First-principles data

| formula | space group | method | remark | result |
|---|---|---|---|---|
| RuB | P6_3/mmc | PET-OMat-S (machine-learned potential) | - | volume of the conventional unit cell (4 atoms) 40.97 Å³ |
| Mg2HgO3 | P2/m | r2SCAN-L | - | volume of the conventional unit cell (Z = 2) 136.4 Å³; volume per atom 11.37 Å³ |
| Cd3HgSeTe3 | R3m | PET-OMAD-S (machine-learned potential) | - | volume of the conventional unit cell (hexagonal axes) 786.6 Å³; number of formula units Z 3 |
| FeTi3Te6 | R-3 | DFT (r2SCAN) | - | volume of the conventional unit cell (hexagonal axes) 760.2 Å³; number of atoms in the cell 30 |
| ScBN2 | R32 | rev-vdW-DF2 | - | volume of the conventional unit cell (hexagonal axes) 411.6 Å³; number of atoms in the cell 36 |
| Y2GaCu3O6 | C2/m | hybrid DFT (HSE06) | - | volume of the conventional unit cell (Z = 2) 331.8 Å³ |
| Cd3As2 | I41/acd | BLYP | - | volume of the conventional unit cell (Z = 32) 4672 Å³ |
| CsYMgSe3 | Cmcm | vdW-DF3-opt2 | - | volume of the conventional unit cell 736.9 Å³; number of atoms in the cell 24 |
| LaAl2Ge2 | P-3m1 | hybrid DFT (HSE06) | - | volume of the conventional unit cell 112.1 Å³; number of atoms in the cell 5; volume per atom 22.41 Å³ |
| Si | Pm-3m | PET-OMAD-S (machine-learned potential) | - | volume of the conventional unit cell (1 atom) 15.81 Å³ |
| La2IrAgZn | P2_1/m | DFT (r2SCAN) | - | volume of the conventional unit cell (Z = 2) 247.6 Å³; volume per atom 24.76 Å³ |
| InSe2 | C2/m | r2SCAN+rVV10 | - | volume of the conventional unit cell 313.3 Å³; number of atoms in the cell 12 |
| Hf3ZrH8 | I4/mmm | DFT (r2SCAN) | - | volume of the conventional unit cell 208.9 Å³; number of formula units Z 2; volume per atom 8.702 Å³ |
| HfZr2TiO8 | I-42m | DFT (r2SCAN) | - | volume of the conventional unit cell 264.3 Å³; number of formula units Z 2; volume per atom 11.01 Å³ |
| YHf2B6 | P6/mmm | r2SCAN+D3(BJ)-ATM | - | volume of the conventional unit cell (Z = 1) 94.38 Å³ |
| Ti6MoWCo4 | I4/mmm | PET-OMat-S (machine-learned potential) | - | volume of the conventional unit cell 339.2 Å³; number of formula units Z 2; volume per atom 14.13 Å³ |
| Hf3VAl2C2 | P3m1 | HSE12 | - | volume of the conventional unit cell 122.0 Å³; number of formula units Z 1 |
| Cu4In3Sn3Sb2 | Cm | DFT-PBEsol | - | volume of the conventional unit cell 516.1 Å³; number of atoms in the cell 24 |
| RaCd2P2 | P-3m1 | DFT-PBEsol | - | volume of the conventional unit cell (5 atoms) 128.8 Å³ |
| GaRh3O6 | R3 | DFT (r2SCAN) | - | volume of the conventional unit cell (hexagonal axes, 30 atoms) 311.4 Å³ |
| In2BiSbS4 | P2/m | hybrid DFT (HSE06) | - | volume of the conventional unit cell (8 atoms) 207.7 Å³ |
| UFeGa5 | P4/mmm | DFT-PBEsol | - | volume of the conventional unit cell (Z = 1) 116.3 Å³ |
| A15 V3Ge | - | MACE-MPA-0 (machine-learned potential) | - | volume of the conventional unit cell 105.2 Å³; number of formula units Z 2 |
| Zr3VN | Cmcm | PET-OMat-S (machine-learned potential) | - | volume of the conventional unit cell (Z = 4) 342.8 Å³ |
| ZnSnN2 | R3m | DFT (r2SCAN) | - | volume of the conventional unit cell (hexagonal axes, Z = 3) 163.1 Å³; volume per atom 13.59 Å³ |
| Bi2Sb2SeTe5 | Cm | DFT (LDA) | - | volume of the conventional unit cell 619.4 Å³; number of atoms in the cell 20 |
| MoO3 | P-42_1c | r2SCAN+U | - | volume of the conventional unit cell (Z = 8) 427.2 Å³ |
| CdP2 | Pna21 | DFT-PBEsol | doubtful: two programs disagree under PBEsol | volume of the conventional unit cell (12 atoms) 273.8 Å³; volume per atom 22.82 Å³ |
| Nb2CN | Cmc2_1 | PET-OMAD-S (machine-learned potential) | - | volume of the conventional unit cell 175.3 Å³; number of atoms in the cell 16; volume per atom 10.95 Å³ |
| MnP-type WP | Pnma | r2SCAN-L | - | volume of the conventional unit cell (8 atoms) 118.2 Å³ |
| ZnCdIn2Al2O8 | Imm2 | DFT (r2SCAN) | - | volume of the conventional unit cell 326.2 Å³; number of atoms in the cell 28 |
| LuScMg4Rh4 | Cmmm | DFT (r2SCAN) | - | volume of the conventional unit cell 342.6 Å³; number of formula units Z 2 |